Computed values

Q: What does r2SCAN meta-GGA give for C2 Re1 Sc1 (space group P63/mmc, #194)?
A: The magnetic moment is 0.00 μB per formula unit.

Q: What does r²SCAN+rVV10 give for As4 Co1 Ni3 Sc1 (space group P3m1, #156) (remark: the magnetic order is undecided)?
A: The magnetic moment per formula unit is 0.00 μB.

Task: estimate the r2SCAN meta-GGA result for Ba6 Mo3 O14 (space group P3, #143) (remark: other calculations of this phase find no net moment).
Answer: magnetic moment 2.00 μB per formula unit

Task: estimate the r²SCAN+U result for Cr2 Mg1 O4 (space group Cmcm, #63).
Answer: net moment 0.00 μB per formula unit

Task: estimate the r2SCAN meta-GGA result for H2 Na4 O4 (space group Cm, #8).
Answer: magnetic moment per formula unit 0.00 μB

Q: What does r2SCAN meta-GGA give for Cl6 Cu1 Sc1 Tl2 (space group Fm-3m, #225)?
A: The total spin moment per formula unit is 0.00 μB.

Task: estimate the r²SCAN+rVV10 result for Al2 Hg1 O4 (space group P21/c, #14).
Answer: total magnetic moment per formula unit 0.00 μB

Q: What does r2SCAN meta-GGA give for Fe7 Mn6 (space group C2/m, #12)?
A: The total magnetic moment is 0.00 μB per formula unit.

Q: What does r²SCAN+U give for Gd1 Li1 Mo2 O8 (space group I-4, #82) (remark: the magnetic order is undecided)?
A: The magnetic moment is 7.00 μB per formula unit.

Q: What does r2SCAN meta-GGA give for B1 Ni1 V1 (space group Cmcm, #63)?
A: The net magnetic moment per formula unit is 0.00 μB.

Q: What does r2SCAN meta-GGA give for F6 Hg1 Rb3 (space group P21/c, #14)?
A: The net moment per formula unit is 0.00 μB.

Q: What does r²SCAN+rVV10 give for Cd6 Hg3 Li2 Se8 Sn1 Te4 (space group P-4, #81)?
A: The net magnetic moment is 0.00 μB per formula unit.

Q: What does r2SCAN meta-GGA give for Cl4 Li2 Sr1 (space group I-4, #82)?
A: The total magnetic moment is 0.00 μB per formula unit.

Task: estimate the r2SCAN meta-GGA result for Ba4 O24 Rb2 Sb2 Sn7 (space group P-1, #2).
Answer: net magnetic moment per formula unit 0.00 μB

Task: estimate the r2SCAN meta-GGA result for N4 Sc1 Ti4 (space group I4/m, #87).
Answer: total spin moment 0.00 μB per formula unit

Task: estimate the optPBE-vdW result for LuCoGaO4 (space group Cm).
Answer: magnetic moment 0.00 μB/formula unit